First-principles data

With TM, we obtain for Si₄C₃Ge (No. 121) (external pressure of 2.5 GPa) a volume of 12.2 Å³/atom.

Calculations on NiIrFeV (No. 47) (biaxially strained by -1% in the (001) plane) with MACE-MPA-0 (machine-learned potential) yield a volume of 12.3 Å³/atom.

Calculations on CaLa2Bi2 (I4/mmm) with r2SCAN+rVV10 yield a volume of 34.6 Å³/atom.

Calculations on Sr2Ag2BiSb (P-6m2) with r2SCAN+rVV10 yield a volume of 28.8 Å³/atom.

Calculations on NaCe2TaO6 (P21/c) with r2SCAN+U yield a volume of 13.7 Å³/atom.

With r2SCAN meta-GGA, we obtain for Pt₄La₃Ge₂ (No. 12) a volume of 22.9 Å³/atom.

With r2SCAN meta-GGA, we obtain for InAg₂Ca₃ (No. 123) a volume of 26.1 Å³/atom.

With r2SCAN meta-GGA, we obtain for Cs₃Ge₉N₂H₆ (No. 14) a volume of 24.3 Å³/atom.

With r2SCAN meta-GGA, we obtain for Ag₂ErTbS₄ (No. 35) a volume of 21.7 Å³/atom.

With r2SCAN meta-GGA, we obtain for Pd₃Mg₂Sc (No. 65) a volume of 16.5 Å³/atom.

With DFT (PBEsol), we obtain for ordered GeS₀.₂Se₀.₆Te₀.₂ (No. 160) a volume of 22.2 Å³/atom.

With MACE-MPA-0+D3(BJ) (machine-learned potential), we obtain for ordered IrSbTe₀.₇₅S₀.₂₅ (No. 146) a volume of 21.1 Å³/atom.